{"formula": "C11H17NS3", "sg": "P1", "xc": "HSE06+D3", "unit-cell volume (Z = 1) [Å³]": 316.8, "volume per atom [Å³]": 9.899}
{"formula": "LiBiSe2", "sg": "R-3m", "xc": "PBE", "unit-cell volume (hexagonal axes, 12 atoms) [Å³]": 294.7}
{"formula": "V6MoCr3", "sg": "P21/m", "xc": "r2SCAN", "unit-cell volume (Z = 2) [Å³]": 262.2}
{"formula": "Sr2YSbO6", "sg": "P21/c", "xc": "r2SCAN", "unit-cell volume [Å³]": 281.2, "number of formula units Z": 2}
{"formula": "Ta5Pb2C3", "sg": "R-3m", "xc": "r2SCAN", "unit-cell volume (hexagonal axes) [Å³]": 457.1, "number of formula units Z": 3}
{"formula": "HCoO2", "sg": "Cmcm", "xc": "PBEsol", "unit-cell volume [Å³]": 120.0, "number of atoms in the cell": 16}
{"formula": "Ca3Au", "sg": "Cmcm", "xc": "r2SCAN", "unit-cell volume [Å³]": 528.2, "number of atoms in the cell": 16}
{"formula": "Ga5P3As2", "sg": "I-4m2", "xc": "PBE", "unit-cell volume (20 atoms) [Å³]": 439.0, "volume per atom [Å³]": 21.95}